Computed values

[r²SCAN+rVV10] monoclinic Au2BaSbAs (space group P2_1/m, No. 11): bare plasma frequency ωpl = 3.75 eV, r.m.s. Fermi speed = 6.19 ×10⁵ m/s, resistivity–mean free path product (ρλ) = 23.1 ×10⁻¹⁶ Ω m², minimum plasma energy ħω_p = 2.42 eV, largest intraband plasma frequency = 4.30 eV, ρλ product along the best axis = 18.0 ×10⁻¹⁶ Ω m²
[HSE06 with spin–orbit coupling] CdZn4Se5 (space group R3m): Seebeck coefficient at zero doping and T = 900 K = -789 uV/K
[r2SCAN] CaFe2O4-type La2BaO4, Ba 3d XPS peak, reference: barium, in space group 229: core-level-to-VBM binding energy difference = 778.32 eV, shift in binding energy = -2.18 eV, initial-state contribution to the binding energy shift = -3.87 eV, final-state relaxation component of ΔBE = 1.69 eV
[r2SCAN] tetragonal AlZnCu2S4 (space group I-42m, No. 121): 3d-projected electron count per Cu site in the occupied bands = 9.6, DOS-weighted average of E − EF over occupied Cu 3d states = -2.02 eV, 3d-projected electron count per Zn site in the occupied bands = 10, DOS-weighted average of E − EF over occupied Zn 3d states = -6.81 eV, 3p-projected electron count per Al site in the occupied bands = 1.6, 3p-projected electron count per S site in the occupied bands = 4.9
[r²SCAN+U] PbCo2F8 (space group I-42m): energy above the hull (EAH) = 25 meV atom⁻¹, mass per unit volume = 5.49 g/cm³, formation energy with SOC = -2.208 eV atom⁻¹
[HSE06] SrScAu2Ga2 (space group P-3m1): D(E) averaged from about 0.2 eV below to about 0.2 eV above EF = 0.354 states/eV per atom
[vdW-DF3-opt1] monoclinic Ni2Pt2V (space group C2/m, No. 12): calculated band gap = 0.00 eV
[LDA] β-Ti3Au (space group Pm-3n), Cr substituting for Au, 1 in 8: D(E) averaged from about 0.4 eV below to about 0.4 eV above EF = 1.268 states/eV per atom
[r²SCAN+U] triclinic MoMgLa2O6 (space group P-1, No. 2), (1-11) surface plane, terminated by 2 O over O: surface energy γ = 1.22 J m⁻²
[PBEsol] NbV4Pt5 (space group P4/mmm), Au substituting for Pt (site 3 of 3), 20% Au: D(E) averaged from about 0.4 eV below to about 0.4 eV above EF = 0.887 states/eV per atom
[r2SCAN] Sn4GeSi3 (space group R3m), +2.25% shear strain between [1-100] and [0001]: strain energy = 1.252 meV atom⁻¹, σ_shear = 0.663 GPa
[PBEsol] monoclinic lithium trivanadate (space group P2_1/m, No. 11) (remark: the highest polar mode's): zone-center transverse-optic mode frequency ωTO = 1027 cm-1
[r2SCAN] rhombohedral Ir3Y2Si (space group R-3m, No. 166): Ir–Si nearest-neighbor distance = 2.53 Å, Y–Ir nearest-neighbor distance = 2.91 Å
[HSE06 with spin–orbit coupling] hexagonal SnKAs (space group P6_3mc, No. 186): thermoelectric power of the undoped crystal at 600 K with density-of-states scattering = -708 uV/K, thermoelectric power of the undoped crystal at 900 K with density-of-states scattering = -457 uV/K
[r²SCAN+rVV10] Ti2AlN (0001)/Xe (111): minimum interfacial distance = 4.07 Å, interfacial dipole shift = 0.570 eV
[PBEsol] trigonal ZrHfO (space group P3m1, No. 156): D(E) averaged from about 0.2 eV below to about 0.2 eV above EF = 0.290 states/eV per atom, ⟨vF⟩ = 5.353 10⁵ m/s, Voigt–Reuss–Hill shear modulus = 99.30 GPa, Young's modulus (Voigt–Reuss–Hill average) = 252.1 GPa, c11 = 320.5 GPa, c12 = 99.74 GPa
[r²SCAN+rVV10] triclinic Tl2K4S5 (space group P-1, No. 2): 3p-projected electron count per K site in the occupied bands = 6.0, VBM-referenced center of mass of the occupied K 3p partial DOS = -13.06 eV, 6s-projected electron count per Tl site in the occupied bands = 1.2, VBM-referenced center of mass of the occupied Tl 6s partial DOS = -6.20 eV, 6p-projected electron count per Tl site in the occupied bands = 1.6, 3p-projected electron count per S site in the occupied bands = 4.9
[r2SCAN] cubic IrCaLiH6 (space group F-43m, No. 216): energy above the hull (EAH) = 0.0 meV atom⁻¹, cohesive energy = 3.40 eV atom⁻¹, mass per unit volume = 4.75 g/cm³, formation energy with SOC = -0.646 eV atom⁻¹
[r²SCAN+rVV10] orthorhombic LaPTe (space group Pnma, No. 62): density of states at the Fermi level with spin-orbit coupling = 0.06 per eV per atom
[r²SCAN+rVV10] CsUZrTe5 (space group Pmma): Fermi-level density of states = 0.32 per eV per atom
[r2SCAN] Mn6Fe7 (space group R-3m): compression modulus = 117 GPa
[r2SCAN] glassy Co65W9B26 (at.%) (remark: a learned potential made the glass): mass density ρm = 9.736 g/cm³, average coordination number = 11.995, avg. bond length = 2.406 Å, energy of formation = 0.039 eV atom⁻¹
[r2SCAN] orthorhombic IrRhNiFe (space group Pmm2, No. 25): Fermi-level density of states = 0.67 per eV per atom
[r2SCAN] orthorhombic Ga16Co47Sb (space group Fmm2, No. 42) (remark: the magnetic order is undecided): maximum on-site magnetic moment = 2.19 μB, saturation magnetisation μ_0M_s = 1.20 T, absolute spin polarisation at the Fermi level = 45 %, FM stabilisation energy against the most favourable competing order = 35 meV per magnetic atom
[r²SCAN+rVV10 with HSE06 band edges] hexagonal NbN (10-10) on AlP (110) (remark: this method failed a lab check: a barrier's change between two metals on one substrate): φBn = 0.28 eV, φBp = 1.98 eV
[SevenNet-0 (machine-learned potential)] hexagonal Nb3Zr3Ge2Si (space group P-62m, No. 189): atomic volume = 18.5 Å3/atom
[r2SCAN] Hf2MnCo2Al5 (space group P4/mbm): worst-axis ρ0λ = 33.8 ×10⁻¹⁶ Ω m²
[r2SCAN] rhombohedral GaInN2 (space group R3m, No. 160), P = 8 GPa: unit cell dimension a = 3.305 Å, unit cell dimension c = 16.38 Å, mass per unit volume = 6.833 g/cm³, average nearest-neighbor distance = 1.968 Å, shortest bond length from In to its first coordination sphere = 2.083 Å, maximum distance from In to its first-shell neighbors = 2.140 Å
[optB88-vdW] monoclinic AlMg5Ca6 (space group C2/m, No. 12), neutral V(Mg) center (site 3 of 3), 24-site supercell: D(E) averaged from about 0.4 eV below to about 0.4 eV above EF = 0.745 states/eV per atom
[r²SCAN+rVV10] orthorhombic PuSBr (space group Pmmn, No. 59): energy above the hull (EAH) = 51 meV atom⁻¹, cohesive energy = 4.76 eV atom⁻¹, mass per unit volume = 6.56 g/cm³, formation energy with SOC = -1.966 eV atom⁻¹
[r2SCAN] tetragonal PaTlK2F8 (space group I-4m2, No. 119): mean K Bader volume = 19.3 Å^3, mean Tl Bader volume = 28.2 Å^3, mean Pa Bader volume = 14.9 Å^3, mean F Bader volume = 15.6 Å^3
[PET-MAD-S 1.6 (machine-learned potential)] orthorhombic BiZr5 (space group Cmmm, No. 65) (remark: without LO-TO splitting): highest optical phonon frequency at Γ = 176 cm-1